Computed values

- potassium lanthanum silicide (KLaSi₄) [Pmmm, orthorhombic]: PET-OMat-S (machine-learned potential) formation energy -0.2 eV/atom
- pyrite-type PdSb₂: r2SCAN+rVV10 formation energy -0.4 eV/atom
- Hf2Ta3C5 [I4/mmm]: r²SCAN formation energy -0.9 eV/atom
- SnI₂Cl₆ [I4/m, tetragonal]: rev-vdW-DF2 formation energy -0.6 eV/atom